DFT results

According to PET-OMat-S+D3(BJ) (machine-learned potential), Cd3SeTe2 [No. 44] has a cell volume (12 atoms) of 391.2 Å³.
At the r²SCAN level, SrMgAg2Ge [Imm2] shows a unit cell volume of 231.1 Å³, a number of atoms in the cell of 10 and a volume per atom of 23.11 Å³.